Task: estimate the r²SCAN+rVV10 result for Ta(110) [Im3̄m] on V₂AlC(101̄0) [P6₃/mmc].
Answer: ideal work of separation 3.67 J/m2, minimum interfacial distance 2.22 Å and contact potential 0.66 eV

Task: estimate the r²SCAN+rVV10 result for Pm-3m Sc3InN(110) on P-62m CaP(10-10) (remark: this method failed a lab check: work of separation).
Answer: ideal work of separation 2.00 J/m2